CuInTiSe3 (P21/m, monoclinic)
functional: r2SCAN
plasma frequency: 0.28 eV
rms Fermi velocity: 1.51 ×10⁵ m/s
lowest plasma frequency: 0.22 eV
highest plasma frequency: 0.32 eV
resistivity times mean free path along best axis: 824 ×10⁻¹⁶ Ω m²

Hf2Sn3S2Se8 (P3m1, trigonal)
functional: LC-ωPBE
theoretical smallest direct gap: 6.283 eV

Ti3NbB4 (Amm2, orthorhombic)
functional: r2SCAN
unscreened plasma energy of free electrons: 4.47 eV
least unscreened plasma energy over polarisations: 3.45 eV
lowest plasmon: 21.25 eV
sunlight absorbed by an opaque piece: 48 %
daylight through a 10 nm film: 27 %
width of hyperbolic range: 0.03 eV

Al2Te2Se (Imm2, orthorhombic)
functional: r2SCAN+rVV10 and r2SCAN
remark: signs depend on the cell's orientation
piezoelectric stress coefficient (e15): 0.12 C/m²
piezoelectric stress coefficient (e24): 0.24 C/m²
piezoelectric stress coefficient (e31): 0.10 C/m²
piezoelectric stress coefficient (e32): 0.08 C/m²
piezoelectric stress coefficient (e33): 0.06 C/m²

Bi4Te3S3 (Pmn21, orthorhombic)
functional: rev-vdW-DF2
energy of mixing from Bi2S3 and Bi2Te3 in the Pnma structure: 53.11 meV/atom

Pt2AgAuGa4 (Pm, monoclinic), -1% biaxial strain parallel to (010)
functional: r2SCAN
density of states within about 0.2 eV of the Fermi level: 0.270 states/eV per atom
energy relative to the unstrained cell: 1.534 meV/atom
mean in-plane stress, positive in tension: -1.411 GPa

HgBeSe2 (Pna21)
functional: r2SCAN
elastic constant (C11): 97.4 GPa
elastic constant (C12): 46.8 GPa
elastic constant (C13): 34.3 GPa
elastic constant (C22): 106 GPa
elastic constant (C23): 39.0 GPa
elastic constant (C33): 126 GPa

Ru4AuGa5 (P4/mmm, tetragonal)
functional: r2SCAN
energy of formation: -0.29 eV per atom

BaPdSb2 (Cmcm, orthorhombic), (001) face, top layer BaPdSb2, then BaPdSb2
functional: r2SCAN+rVV10
work function: 3.70 eV

Sc2SbTe (R-3m, rhombohedral), in the Sc2SbSe lattice
functional: SCAN
density of states within about 0.2 eV of the Fermi level: 0.442 states/eV per atom
mean Fermi velocity: 5.698 10⁵ m/s

film of YNi2 (100) (Fd-3m) on WSi2 (001) (I4/mmm)
functional: r2SCAN+rVV10
work of separation: 4.09 J/m²
shortest distance across: 2.18 Å
contact potential: -1.80 eV

film of Lu2WO6 (101) (P2/c) on KI (100) (Fm-3m)
functional: r2SCAN+rVV10
work of separation: 0.70 J/m²
shortest distance across: 2.65 Å
interface dipole: 0.92 eV

ScV2AlO6 (R3, rhombohedral), neutral interstitial hydrogen, supercell size: 40 atoms
functional: r2SCAN
remark: doubtful: the cells may differ in a second way, such as a distortion that only some of them made, so their differences needn't come from the stated change
density of states within about 0.4 eV of the Fermi level: 0.221 states/eV per atom

BaSi2P2 (P42mc, tetragonal), evaluated at temperature T = 600 K
functional: r2SCAN
cubic forces at classical thermal displacements percent of harmonic: 25
four phonon percent of heat carrying phonons scattering: 13
tunnelling percent of conductivity: 13

antiperovskite Ca3PN (Pnma, orthorhombic)
functional: r2SCAN
remark: without LO-TO splitting
top optical phonon: 503 cm⁻¹

La2WO6 (P212121)
functional: r2SCAN shifted to the HSE06 gap
refractive index at 589 nm (along a): 2.15
refractive index at 589 nm (along b): 2.11
refractive index at 589 nm (along c): 2.13